DFT results

crystal	symmetry	system	theory	lattice thermal conductivity κL [W/m·K]	kL (no isotope scattering) [W/m·K]	lattice thermal conductivity κL for 100 nm grains [W/m·K]	lattice thermal diffusivity αL [mm²/s]	isochoric heat capacity Cv [MJ/(m³ K)]	heat-capacity-weighted phonon–phonon linewidth in per cent of frequency
yttrium manganese oxide Y3MnO6	No. 36	at a temperature of 600 K	r2SCAN+U	2.1	2.1	1.8	0.71	2.99	7.1
Gd2Ge2O7	Fd-3m	at 600 K	r²SCAN	3.1	3.2	2.6	0.94	3.36	5.1
Sc2Zr5O13	R3	at 300 K	r²SCAN	2.0	2.0	1.7	0.72	2.74	6.2
MgCdSi2As4	No. 82	at a temperature of 600 K	r²SCAN	4.6	4.6	2.3	2.7	1.70	1.8